Computed values

Q: What does r2SCAN+rVV10 give for K1 S3 (space group P2₁/c)?
A: The number of electrons in occupied 3p states per K atom is 6.0, the centroid of the occupied K 3p PDOS (E_VBM = 0) is -13.29 eV, the number of electrons in occupied 3p states per S atom is 4.3 and the centroid of the occupied S 3p PDOS (E_VBM = 0) is -3.30 eV.

Q: What does r2SCAN give for Ge1 Ta2 V3 (space group P6₃/mmc)?
A: The G-modulus is 70.4 GPa, the Young's modulus is 189 GPa, the Poisson coefficient is 0.34, the density is 10.9 g/cm^3, the bulk modulus −V(∂P/∂V) is 196 GPa and the universal elastic anisotropy (AU) is 0.16.

Q: What does r2SCAN with HSE06 band edges give for a vacancy on the Si sublattice in tetragonal SiS₂ (in the growth that favours it most) (remark: further charges may be stable)?
A: The energy of formation for net charge +3 with the electron chemical potential at the VBM is 0.76 eV, the energy of formation for net charge +2 with the electron chemical potential at the VBM is 0.31 eV, the energy of formation for net charge +1 with the electron chemical potential at the VBM is 1.32 eV, the energy of formation for net charge 0 with the electron chemical potential at the VBM is 2.27 eV, the energy of formation for net charge -1 with the electron chemical potential at the VBM is 4.89 eV and the energy of formation for net charge -2 with the electron chemical potential at the VBM is 7.59 eV.

Q: What does r2SCAN give for Ba1 Si2 Y1 (space group Cmcm)?
A: The slope of ln(magnetic moment) vs. ln(volume) is 0.61 and the bulk modulus −V(∂P/∂V) is 50.9 GPa.

Task: estimate the PBEsol result for the As1 Hg1 P1(11-20) surface (space group P3m1) (7.0 Å film).
Answer: CBM depth below vacuum 4.5 eV

Task: estimate the r2SCAN result for Ga1 Ge1 Mn1 (space group P4/nmm) (-3.6% biaxial strain in the (100) plane).
Answer: unit-cell parameter c 5.683 Å, density 7.267 g/cm^3, mean nearest-neighbour (NN) spacing 2.446 Å, min. Ga–1NN distance 2.416 Å, largest Ga–ligand distance in the first coordination shell 2.820 Å and lattice strain perpendicular to the (100) planes 2.168 %
As measured, unstrained Ga1 Ge1 Mn1 (Cu2Sb type, P4/nmm) has a = 3.963, c = 5.895 Å.

Q: What does B1WC give for As1 Ir1 Ti1 (space group F-43m) (on the lattice of TiCoAs)?
A: The calculated energy band gap is 2.0 eV.

Q: What does HSE06 give for S on Si's site in amorphous Si3N4 (mean over sites) (remark: this method missed its lab check in oxides; a learned potential made the glass; only 3 of 6 sites gave a value)?
A: The unrelaxed charge transition level from E_VBM, +2 → +1 in the +2 geometry is 3.26 eV and the vertical trap depth below the conduction band edge for q = +2 → +1 is 0.90 eV.

Q: What does r2SCAN give for Bi2 Fe1 Hf2 Pt1 (space group I-42d)?
A: The valence-band separation Ev1 − Ev2 is 0.00 eV.

Task: estimate the r2SCAN+rVV10 result for C₁₄H₁₈CuN₄O₁₄ (space group P-1).
Answer: saturation magnetization 0.025 T

Q: What does r2SCAN give for P1 S1 Tm1 (space group Pnma)?
A: The NN P–P separation is 2.24 Å and the dNN(Tm–S) is 2.70 Å.

Q: What does LDA give for a 2D slab of Ni1 O2 (two layers, parallel, O over Ni)?
A: The VBM depth below vacuum is 8.2 eV.